Calculated properties

crystal	symmetry	theory	theoretical energy gap [eV]
Y6CSe3S2	C2/m, monoclinic	HSE	0.0